Within r2SCAN+U+rVV10, without spin-orbit coupling, at 300 K, NiO2 (Pnma, #62) is found to have a DOS effective mass of electrons m_de of 2.39 m₀ and a DOS effective mass m_d* for holes of 6.85 m₀.